Simulation summary

DFT (r2SCAN) predicts that ZnTi3N2 (P63/mmc, no. 194) has a unit cell volume (Z = 2) of 142.3 Å³. DFT (r2SCAN) gives Sc2InN (P63/mmc, no. 194) a unit-cell volume of 137.1 Å³ and a number of atoms in the cell of 8. DFT (r2SCAN) predicts that SnNbS2 (P63/mmc, no. 194) has a unit cell volume (8 atoms) of 169.4 Å³. HISS+SOC gives KNaCd2Bi2 (P4mm, no. 99) a unit cell volume of 193.5 Å³ and a number of formula units Z of 1. r2SCAN+rVV10 gives Sc5SiTe5 (C2/m, no. 12) a unit-cell volume of 577.3 Å³ and a number of atoms in the cell of 22. DFT (PBEsol) predicts that hexagonal cadmium telluride has a cell volume (Z = 2) of 135.5 Å³. DFT (r2SCAN) gives Bi2Hf4N3 (R-3m) a cell volume V (hexagonal axes, Z = 3) of 468.7 Å³. DFT (PBE) predicts that YSc3In3N7 (I4mm) has a unit cell volume (Z = 2) of 355.4 Å³ and a volume per atom of 12.69 Å³. r2SCAN+rVV10 gives NiSi (Pmmn) a cell volume V (Z = 2) of 45.02 Å³. DFT (r2SCAN) predicts that Cd3O2(SO4) (P-1, no. 2) has a volume of the unit cell of 280.8 Å³ and a number of formula units Z of 2. DFT (r2SCAN) predicts that CaZn2 (P63/mmc, no. 194) has a unit cell volume (12 atoms) of 232.9 Å³. hybrid DFT (HSE06) predicts that InAl6P7 (R3m, no. 160) has a unit cell volume (hexagonal axes) of 888.5 Å³ and a number of formula units Z of 3.